Task: estimate the PW91 result for spinel Fe2ZnO4 (space group Fd-3m, cubic) (remark: not the ground state).
Answer: net magnetic moment 9.36 μB per formula unit

Q: What does r²SCANh give for orthorhombic LiInC2N4 (space group Pbcn, orthorhombic)?
A: The total magnetic moment per formula unit is 0.00 μB.

Task: estimate the DFT-r2SCAN result for half-Heusler SnPtMn (space group F-43m, cubic).
Answer: total spin moment 3.93 μB/formula unit

Task: estimate the DFT-r2SCAN result for L12 Pd3Fe.
Answer: net moment 4.45 μB/formula unit

Q: What does DFT-r2SCAN give for LaIr2O6 (space group P-31m)?
A: The net moment per formula unit is 0.00 μB.

Task: estimate the DFT-r2SCAN result for rhombohedral BeFeMgH6 (space group R3, rhombohedral).
Answer: magnetic moment per formula unit 0.00 μB

Q: What does DFT-HSE06 give for rhombohedral WLa6O12 (space group R-3, rhombohedral)?
A: The total spin moment is 0.00 μB per formula unit.

Q: What does r²SCAN+rVV10 give for triclinic WCd7Hg8Te8S8 (space group P1, triclinic)?
A: The magnetic moment is 2.00 μB per formula unit.